Simulation summary

compound & symmetry & system & method & vacuum work function [eV] \\
\hline
β-diniobium carbide (10$\bar{1}$1) & - & terminated by Nb over Nb and C & r2SCAN & 3.1 \\
barium indium oxide Ba$_{3}$InO & Pm$\bar{3}$m, No. 221 & (100) face, terminated by BaIn over Ba$_{2}$O & r2SCAN+rVV10 & 2.8 \\
Mg4P6ON12 & I-43m & (110) surface & r2SCAN & 5.6 \\
Bi$_{2}$Ge$_{3}$Te$_{6}$ (0001) & R3m, No. 160 & terminated by Te over Bi, Te, Bi, Te, Ge, Te and Ge & r2SCAN+rVV10 & 3.9 \\
erbium iridium germanide ErIrGe$_{2}$ & Immm, No. 71 & (001) face, terminated by a half-occupied layer of Er over 2 Ge & r2SCAN & 2.9 \\
CoNiB & Fmmm & (311) surface & r2SCAN & 5.0 \\
ZrFe4Si2 & Pnnm & (100) surface, ending in Zr over Fe & r2SCAN & 3.4 \\
Hf3B4 & Immm & (001) surface, ending in Hf over B & r2SCAN & 3.9 \\
ScGe2 & Cmcm & (100) surface, 5.8 Å film & HSE06 & 4.0 \\
half-Heusler ZrRuSb (100) & - & - & r2SCAN & 3.6 \\
intermetallic Mg$_{3}$Pd (11$\bar{2}$0) & P6$_{3}$/mmc, No. 194 & thickness t = 6.9 Å & HSE06 & 3.9 \\
intermetallic La$_{5}$Cu$_{4}$AuAl$_{15}$ (1110) & I4mm, No. 107 & terminated by 5 Al over La$_{5}$Al$_{10}$ & r2SCAN & 4.0 \\
Ba2La4Sb3O2 & I4/mmm & (101) surface, 4.8 Å film & HSE06 & 2.6 \\
lanthanum cobalt germanide LaCoGe$_{2}$ & Cmcm, No. 63 & (001) face, thickness t = 12.6 Å & PBEsol & 3.9 \\
intermetallic La$_{2}$AgCu (010) & Pmn2$_{1}$, No. 31 & thickness t = 15.0 Å & HSE06 & 2.4 \\
D022 vanadium trialuminide (101) & - & terminated by Al over V & r2SCAN & 4.3 \\